When Sb replacing Si (Sb_Si) in NaSi (space group C2/c) (site 8f at 0.06 0.2 0.69) is calculated with r²SCAN with HSE06 band edges, the N_unpaired (q = +1) is 0.00, the N_unpaired (q = 0) is 1 and the N_unpaired (q = -1) is 0.00.
We ran r²SCAN+rVV10 with HSE06 band edges on a Te-on-Cd antisite (Te_Cd) in MgCdTe2 (space group P3m1) and found that its N_unpaired (q = +2) is 0.00, its N_unpaired (q = +1) is 1, its N_unpaired (q = 0) is 0.00, its N_unpaired (q = -1) is 1 and its N_unpaired (q = -2) is 0.00.
We ran r²SCAN+rVV10 with HSE06 band edges on O replacing As (O_As) in chalcopyrite MgSnAs2 and found that its N_unpaired (q = +1) is 0.00, its N_unpaired (q = 0) is 1 and its N_unpaired (q = -1) is 0.00.
We ran r²SCAN with HSE06 band edges on an O interstitial (O_i) in SrGeTeO6 (space group P312) and found that its N_unpaired (q = +3) is 1, its N_unpaired (q = +1) is 1, its N_unpaired (q = 0) is 0.00 and its N_unpaired (q = -2) is 0.00.
When an O interstitial (O_i) in orthorhombic Y2W3O12 (space group Pbcn) is calculated with r²SCAN with HSE06 band edges, the N_unpaired (q = +1) is 1, the N_unpaired (q = 0) is 0.00, the N_unpaired (q = -1) is 1 and the N_unpaired (q = -2) is 0.00.
When a N-on-Ga antisite (N_Ga) in GaAlN2 (space group Pmc21) is calculated with r²SCAN with HSE06 band edges, the N_unpaired (q = +2) is 0.00, the N_unpaired (q = +1) is 1, the N_unpaired (q = 0) is 0.00, the N_unpaired (q = -1) is 1 and the N_unpaired (q = -2) is 0.00.
When Mg replacing Na (Mg_Na) in KNaLaNbO5 (space group P4/nmm) is calculated with r²SCAN with HSE06 band edges (remark: further charges may be stable), the N_unpaired (q = +1) is 0.00 and the N_unpaired (q = 0) is 1.
We ran r²SCAN with HSE06 band edges on Mn on In's site in YInO3 (space group P63cm) (remark: further charges may be stable) and found that its N_unpaired (q = +2) is 2, its N_unpaired (q = +1) is 3, its N_unpaired (q = 0) is 4 and its N_unpaired (q = -1) is 5.
We ran r²SCAN with HSE06 band edges on Sr replacing Rb (Sr_Rb) in Rb3PdH5 (space group P4/mbm) (site 4h at 0.18 0.68 0.5) (remark: further charges may be stable) and found that its N_unpaired (q = +1) is 0.00 and its N_unpaired (q = 0) is 1.
When the N vacancy (V_N) in C4H7ClN2Na2O4S (space group Imma) is calculated with r²SCAN+rVV10 with HSE06 band edges, the N_unpaired (q = +1) is 0.00, the N_unpaired (q = 0) is 1 and the N_unpaired (q = -1) is 0.00.
We ran r²SCAN with HSE06 band edges on In replacing Ge (In_Ge) in Ge5Si11 (space group Cm) (site 2a at 0.87 0 0.06) and found that its N_unpaired (q = 0) is 1 and its N_unpaired (q = -1) is 0.00.
We ran r²SCAN with HSE06 band edges on F on S's site in Cu2CdSiS4 (space group Pmn21) (site 4b at 0.22 0.84 0.87) and found that its N_unpaired (q = +1) is 0.00, its N_unpaired (q = 0) is 1 and its N_unpaired (q = -1) is 0.00.
We ran r²SCAN with HSE06 band edges on the Ru vacancy (V_Ru) in RuP3 (space group P-1) (site 2i at 0.27 0.07 0.63) (remark: further charges may be stable) and found that its N_unpaired (q = +1) is 1, its N_unpaired (q = -1) is 1 and its N_unpaired (q = -2) is 0.00.
When N replacing O (N_O) in Ba2ZnGe2O7 (space group P-421m) (site 2c at 0 0.5 0.84) is calculated with r²SCAN with HSE06 band edges, the N_unpaired (q = +2) is 1, the N_unpaired (q = +1) is 0.00, the N_unpaired (q = 0) is 1 and the N_unpaired (q = -1) is 0.00.
When F replacing S (F_S) in KCu4AsS4 (space group P21) (site 2a at 0.34 0.44 0.95) is calculated with r²SCAN with HSE06 band edges, the N_unpaired (q = +1) is 0.00, the N_unpaired (q = 0) is 1 and the N_unpaired (q = -1) is 0.00.
When the H interstitial (H_i) in Zn2As2O7 (space group C2/c) is calculated with r²SCAN with HSE06 band edges, the N_unpaired (q = +1) is 0.00, the N_unpaired (q = 0) is 1 and the N_unpaired (q = -1) is 0.00.